DFT results

crystal, space group, system, theory, remark, result
Ni1 V1 Zn2, No. 99, -, DFT-r2SCAN, -, V-site V_zz 1.66 ×10²¹ V/m²; electric field gradient asymmetry η at the vanadium nucleus 0.00; V NQCC (absolute value) 2.08 MHz; highest zero-field quadrupole resonance frequency of the V nuclei 0.446 MHz; Ni-site V_zz -0.50 ×10²¹ V/m²; electric field gradient asymmetry η at the nickel nucleus 0.00
ordered CsK1.5Na0.5H2Cl, No. 5, -, DFT-HSE06, doubtful, hole effective mass (harmonic mean over directions) 2.258 m0
Ru1 Sb1, No. 62, (001) face, r2SCAN+rVV10, -, E_surf 1.78 J m⁻²
Cr3 O13 P3 Sr1, No. 11, -, r2SCAN+U, -, magnetization 0.15 T
Cr4 Cu1 Ga1 Se8, No. 216, -, PBEsol+DMFT at 600 K with a fixed double counting, -, magnetic-ion share of the DMFT DOS at the gap edge where that share is smaller (0 if gapless or if a wide band sets the gap) 30 %
B1 Ca3 N3, No. 123, -, DFT-r2SCAN, -, maximum phonon wavenumber 1774 1/cm; highest LO phonon frequency at Γ 1774 1/cm; first moment of the normalized phonon density of states 400 1/cm; Debye temperature from the mean phonon frequency 767 K; largest phonon band gap 625 1/cm; vibrational energy at 0 K 74.3 meV atom⁻¹
Hf2TiRh, P4/mmm, -, DFT-r2SCAN, -, ⟨q_Bader⟩(Hf) 0.85 e; ⟨q_Bader⟩(Ti) 0.47 e; ⟨q_Bader⟩(Rh) -2.17 e
Ga3 Mn3 V2, No. 71, -, r2SCAN+SOC, -, orbital contribution to the V magnetic moment with spins oriented along the a axis -0.019 Bohr magnetons; orbital magnetic moment of vanadium with spins along the b axis -0.020 Bohr magnetons
pentamolybdenum trisilicide (110)/scandium trialuminide (110), -, -, r2SCAN+rVV10, -, separation work 3.05 J m⁻²; shortest nearest-neighbour distance across the interface 2.45 Å; work function of the film minus that of the substrate 0.619 eV
B1 Ni6 Zn2, No. 225, -, DFT-r2SCAN, -, intraband plasma frequency 3.06 eV; √⟨v_F²⟩ 2.07 ×10⁵ m/s; resistivity–mean free path product (ρλ) 13.0 ×10⁻¹⁶ Ω m²; transport spin polarization 1 %
Bi6 O19 Sr4, No. 197, negative charge carriers (e⁻), HSE06+SOC, -, maximum PF/τ at 300 K 2.5 ×10¹⁰ W/(m K² s); maximum PF/τ at 600 K 6.8 ×10¹⁰ W/(m K² s); maximum PF/τ at 900 K 12 ×10¹⁰ W/(m K² s)
Ca2 Mg1 Sb2, No. 36, at a temperature of 300 K, r2SCAN+rVV10, -, heat-carrier mean free path (median) 31 nm; median velocity of the phonons responsible for heat conduction 2.2 km s⁻¹; τ_median of heat-conducting phonons 11 ps
Al1 Pt2 Sb1 Zr2, No. 122, at a temperature of 300 K, DFT-r2SCAN, -, ω at 50% κ_ph accumulation 51 1/cm; ω at 90% κ_ph accumulation 106 1/cm
Co1 Mg5 O6, No. 12, at a temperature of 300 K, r2SCAN+U, -, ω at 50% κ_ph accumulation 107 1/cm; ω at 90% κ_ph accumulation 353 1/cm
Cr4 Ge1 Se8, No. 216, -, DFT-r2SCAN, the magnetic order is undecided, maximum atomic magnetic moment μ_max 2.88 Bohr magnetons; magnetization 0.00 T; unsigned degree of spin polarisation at E_F 0.00 %; FM stabilisation energy against the most favourable competing order -1 meV per magnetic atom
ScMn2GeC, Cmcm, -, DFT-r2SCAN, -, elastic stiffness C11 144 GPa; elastic stiffness C12 80.3 GPa; elastic stiffness C13 79.7 GPa; elastic stiffness C22 136 GPa; elastic stiffness C23 61.4 GPa; elastic stiffness C33 273 GPa